Task: estimate the DFT-r2SCAN result for TmRhIn in P-62m, no. 189.
Answer: energy above hull 8 meV/atom, states at Fermi level 0.56 per eV per atom, unenhanced Sommerfeld coefficient 3.96 mJ/(mol K²) and density 10.49 g/cm³

Task: estimate the PBEsol+DMFT result for CaCo2B2O in I4/mmm, no. 139.
Answer: electronic heat capacity coefficient γ 1.506 mJ/(mol K²)

Task: estimate the DFT-r2SCAN result for Ba2Cu2SeSF2 in P4mm, no. 99.
Answer: vibrational entropy (50 K) 46.4 J/(mol K), vibrational entropy (100 K) 120.0 J/(mol K), vibrational entropy (200 K) 231.2 J/(mol K), vibrational entropy (298 K) 304.8 J/(mol K), vibrational entropy (600 K) 440.8 J/(mol K) and vibrational entropy (1000 K) 541.6 J/(mol K)

Task: estimate the r2SCAN, quasi-harmonic to first order, at constant pressure, with the electrons' part, if any result for Ca3In2O6 in Pmc21, no. 26.
Answer: heat capacity at constant pressure at 300 K by r2SCAN 230 J/(mol K)

Task: estimate the DFT-r2SCAN result for Fe2Sb3Te in Pm, no. 6.
Answer: energy above hull 76 meV/atom, cohesive energy 3.17 eV/atom, states at Fermi level 0.29 per eV per atom, unenhanced Sommerfeld coefficient 4.08 mJ/(mol K²), density 7.94 g/cm³ and formation energy with spin-orbit coupling 0.035 eV/atom

Task: estimate the PBEsol+DMFT result for Hf3Ti3AlIn in Pmm2.
Answer: electronic heat capacity coefficient γ 18.584 mJ/(mol K²)

Q: What does r2SCAN, harmonic give for IrPS in Pmn21, no. 31?
A: The ratio of the lowest phonon gap's upper edge to its lower (1 if there is no gap) by r2SCAN is 1.28, the zero-point energy by r2SCAN is 56.3 meV per atom and the vibrational entropy at 298 K by r2SCAN is 61.8 J/(mol K).

Task: estimate the r2SCAN+rVV10, harmonic result for Ca5Sm2Rh in R-3m, no. 166.
Answer: ratio of the lowest phonon gap's upper edge to its lower (1 if there is no gap) by r2SCAN 1, zero-point energy by r2SCAN 19.8 meV per atom and vibrational entropy at 298 K by r2SCAN 351.2 J/(mol K)

Task: estimate the DFT-r2SCAN result for SrMo2H8 in Cm.
Answer: energy above hull 55 meV/atom, cohesive energy 3.01 eV/atom, states at Fermi level 0.16 per eV per atom, unenhanced Sommerfeld coefficient 4.2 mJ/(mol K²) and density 4.55 g/cm³

Q: What does DFT-PBEsol give for HgSO4 in Pmn21?
A: The lowest optical phonon at the zone centre (negative if imaginary) is 39.65 cm⁻¹, the mean linear thermal expansion coefficient at 300 K is 16.06 10⁻⁶/K, the mean Grüneisen parameter at 300 K is 1.308, the heat capacity at constant pressure at 300 K is 106.02 J/(mol K) and the entropy at 298.15 K is 142.62 J/(mol K).
In the lab, HgSO4 (Pmn21) shows a heat capacity of 102.2 J/(mol K) (298.15 K) and a standard entropy of 140 J/(mol K) (298 K).

Task: estimate the DFT-r2SCAN result for Yb3Ag2Al7 in R-3m, no. 166.
Answer: energy above hull 0.0 meV/atom, cohesive energy 3.50 eV/atom, states at Fermi level 0.63 per eV per atom, unenhanced Sommerfeld coefficient 17.9 mJ/(mol K²), density 6.60 g/cm³ and formation energy with spin-orbit coupling -0.431 eV/atom

Task: estimate the DFT-r2SCAN result for ZnGeF6 in R-3, no. 148.
Answer: isochoric heat capacity (50 K) 27.2 J/(mol K), isochoric heat capacity (100 K) 72.8 J/(mol K), isochoric heat capacity (200 K) 132.0 J/(mol K), isochoric heat capacity (298 K) 160.8 J/(mol K), isochoric heat capacity (600 K) 188.0 J/(mol K) and isochoric heat capacity (1000 K) 195.2 J/(mol K)

Task: estimate the DFT-r2SCAN result for Ba3PtAu in Cmmm, no. 65.
Answer: energy above hull 69 meV/atom, cohesive energy 3.72 eV/atom, states at Fermi level 0.79 per eV per atom, unenhanced Sommerfeld coefficient 9.30 mJ/(mol K²), density 6.87 g/cm³ and formation energy with spin-orbit coupling -0.647 eV/atom

Q: What does r2SCAN+rVV10 give for CrSnS2 in Cm, no. 8?
A: The energy above hull is 59 meV/atom, the cohesive energy is 4.07 eV/atom, the states at Fermi level is 0.26 per eV per atom, the unenhanced Sommerfeld coefficient is 2.48 mJ/(mol K²), the density is 4.84 g/cm³ and the formation energy with spin-orbit coupling is -0.730 eV/atom.

Task: estimate the DFT-r2SCAN result for Ba8Fe3N8 in C2/m, no. 12.
Answer: energy above hull 38 meV/atom, cohesive energy 4.30 eV/atom, states at Fermi level 0.17 per eV per atom, unenhanced Sommerfeld coefficient 7.6 mJ/(mol K²) and density 5.43 g/cm³

Task: estimate the DFT-r2SCAN result for CaY3Ni14 in R3m, no. 160.
Answer: energy above hull 2 meV/atom, cohesive energy 4.71 eV/atom, states at Fermi level 0.76 per eV per atom, unenhanced Sommerfeld coefficient 32.2 mJ/(mol K²) and density 7.54 g/cm³

Task: estimate the DFT-r2SCAN result for MnIrGe2 in C2/m, no. 12.
Answer: energy above hull 127 meV/atom, cohesive energy 4.72 eV/atom, states at Fermi level 0.39 per eV per atom, unenhanced Sommerfeld coefficient 3.68 mJ/(mol K²), density 10.45 g/cm³ and formation energy with spin-orbit coupling -0.180 eV/atom

Q: What does PBEsol+DMFT give for Ta2AlCo5 in C222, no. 21?
A: The electronic heat capacity coefficient γ is 40.608 mJ/(mol K²).

Q: What does PBEsol+DMFT give for TaPt2Ni in I-4m2, no. 119?
A: The electronic heat capacity coefficient γ is 3.476 mJ/(mol K²).

Task: estimate the DFT-r2SCAN result for Sr2Zn3Ge in Fmmm.
Answer: energy above hull 42 meV/atom, cohesive energy 2.39 eV/atom, states at Fermi level 0.44 per eV per atom, unenhanced Sommerfeld coefficient 6.18 mJ/(mol K²) and density 4.98 g/cm³

Task: estimate the PBEsol+DMFT result for Ti3Cu in Pm-3n, no. 223.
Answer: electronic heat capacity coefficient γ 17.240 mJ/(mol K²)

Q: What does PBEsol+DMFT give for a (101) slab of ScCr2Ga4 in I4/mmm, no. 139 (film thickness 3.9 Å)?
A: The electronic heat capacity coefficient γ is 17.304 mJ/(mol K²).

Task: estimate the r2SCAN+rVV10 result for a-Ti0.62Bi0.17Te0.21O1.915 (remark: a learned potential made the glass).
Answer: vibrational entropy at 300 K 2.48 k_B per atom and zero-point energy 68.0 meV/atom

Q: What does r2SCAN+rVV10 give for RbCuThS3 in Cmcm, no. 63?
A: The vibrational entropy (50 K) is 31.2 J/(mol K), the vibrational entropy (100 K) is 81.6 J/(mol K), the vibrational entropy (200 K) is 161.4 J/(mol K), the vibrational entropy (298 K) is 215.4 J/(mol K), the vibrational entropy (600 K) is 316.2 J/(mol K) and the vibrational entropy (1000 K) is 391.8 J/(mol K).

Q: What does PBEsol+DMFT give for AuCu2GaS4 in I-42m, no. 121 (under biaxial strain of +2% in the (001) plane, other dimensions fixed)?
A: The electronic heat capacity coefficient γ is 16.208 mJ/(mol K²).

Q: What does PBEsol+DMFT give for Ge2TiTe4 in C2/m, no. 12?
A: The electronic heat capacity coefficient γ is 3.269 mJ/(mol K²).

Q: What does DFT-r2SCAN give for CaCuP2 in Cmcm, no. 63?
A: The energy above hull is 121 meV/atom, the cohesive energy is 3.85 eV/atom, the states at Fermi level is 0.25 per eV per atom, the unenhanced Sommerfeld coefficient is 2.36 mJ/(mol K²) and the density is 3.96 g/cm³.

Task: estimate the r2SCAN+rVV10 result for Hg2SiF5 in Cm.
Answer: energy above hull 44 meV/atom, cohesive energy 3.81 eV/atom, states at Fermi level 0.05 per eV per atom, unenhanced Sommerfeld coefficient 0.88 mJ/(mol K²), density 6.27 g/cm³ and formation energy with spin-orbit coupling -2.458 eV/atom

Q: What does DFT-r2SCAN give for Ti3Ru2Ag in P4/mmm, no. 123?
A: The energy above hull is 93 meV/atom, the cohesive energy is 5.40 eV/atom, the states at Fermi level is 0.70 per eV per atom, the unenhanced Sommerfeld coefficient is 9.84 mJ/(mol K²) and the density is 8.16 g/cm³.

Task: estimate the PBEsol+DMFT result for ErZrCo2 in Fm-3m, no. 225 (under biaxial strain of +3% in the (110) plane, other dimensions fixed).
Answer: electronic heat capacity coefficient γ 18.436 mJ/(mol K²)

Q: What does PBEsol+DMFT give for Co6SiGe2 in P-62m, no. 189?
A: The electronic heat capacity coefficient γ is 70.101 mJ/(mol K²).

Q: What does PET-MAD, harmonic, at constant volume, on a structure that the potential relaxed and DFT didn't give for RuIrTaSe6 in Pmn21?
A: The harmonic heat capacity at 298 K by a learned potential is 212.4 J/(mol K).